According to PET-OMAD-S (machine-learned potential), Y2Cu2Ga in Immm has a unit cell volume of 189.0 Å³, a number of formula units Z of 2 and a volume per atom of 18.90 Å³. According to rVV10, InSb5Se4Te5 in Cm has a unit-cell volume of 946.4 Å³ and a number of formula units Z of 2. At the hybrid DFT (HSE06) level, rock-salt InAs in Fm-3m shows a volume of the conventional unit cell (Z = 4) of 181.6 Å³. According to TPSS, B2NP in R3m has a unit cell volume (hexagonal axes) of 106.3 Å³, a number of formula units Z of 3 and a volume per atom of 8.862 Å³. According to vdW-DF3-opt1, YCuSTe in P21/c has a conventional cell volume (16 atoms) of 336.4 Å³ and a volume per atom of 21.02 Å³. According to PET-MAD-S 1.6 (machine-learned potential), Cd3HgSe4 in Pmn2_1 has a unit cell volume of 465.3 Å³, a number of formula units Z of 2 and a volume per atom of 29.08 Å³. At the DFT (r2SCAN) level, h-YMnO3 in P6_3cm shows a cell volume of 370.5 Å³, a number of formula units Z of 6 and a volume per atom of 12.35 Å³. At the MACE-MPA-0 (a learned potential that was trained on PBE), at its own relaxed structure and not DFT's level, UB4 in P4/mbm shows a unit cell volume (Z = 4) of 197.2 Å³ and a volume per atom of 9.860 Å³. At the DFT (r2SCAN) level, YHfNi2 in P4/mmm shows a unit cell volume (4 atoms) of 70.00 Å³. According to GFN1-xTB (tight binding), Ag4Cl2IBr in I-4 has a unit cell volume of 491.1 Å³ and a number of formula units Z of 2. At the DFT (PBEsol) level, rhombohedral LaAlO3 shows a volume of the unit cell (hexagonal axes) of 324.9 Å³ and a number of atoms in the cell of 30. At the DFT (PBEsol) level, antiperovskite Ca3NBi shows a cell volume of 114.0 Å³ and a number of formula units Z of 1. At the DFT (r2SCAN) level, ordered SnS1.25Se0.75 in R3m shows a cell volume (hexagonal axes, 36 atoms) of 901.1 Å³. According to DFT (PBEsol), rock-salt CsCl in Fm-3m has a conventional cell volume of 326.9 Å³, a number of atoms in the cell of 8 and a volume per atom of 40.87 Å³. At the PET-OMat-S+D3(BJ) (machine-learned potential) level, In3Ga2AlN6 in P3m1 shows a unit-cell volume of 160.7 Å³ and a number of formula units Z of 1. At the CHGNet 0.3.0 (machine-learned potential) level, SrZn2Sb2 in P-3m1 shows a unit cell volume of 139.8 Å³, a number of atoms in the cell of 5 and a volume per atom of 27.95 Å³. At the r2SCAN+rVV10 level, Na4BaTe2 in Pm shows a unit-cell volume (28 atoms) of 1042 Å³. At the MACE-MPA-0 (machine-learned potential) level, LiCa2Mg3Au6 in Cmmm shows a volume of the unit cell (Z = 2) of 480.5 Å³. At the r2SCAN+rVV10 level, Ca2CrCl6 in P-1 shows a conventional cell volume of 217.8 Å³, a number of formula units Z of 1 and a volume per atom of 24.20 Å³. According to DFT (PBEsol), Sc4MgAg in P4/mmm has a cell volume V (6 atoms) of 133.0 Å³ and a volume per atom of 22.17 Å³. According to SevenNet-l3i5 (machine-learned potential), CuHfO3 in R3c has a cell volume (hexagonal axes, Z = 6) of 344.4 Å³. At the DFT (r2SCAN) level, Pt2GeSn in Pmmn shows a cell volume V of 149.3 Å³ and a number of formula units Z of 2. According to PET-OMat-S (machine-learned potential), La2Cu6Al in P-3m1 has a volume of the conventional unit cell of 159.6 Å³, a number of atoms in the cell of 9 and a volume per atom of 17.73 Å³. At the DFT (r2SCAN) level, NaAuO2 in Pmmm shows a unit cell volume (4 atoms) of 53.20 Å³.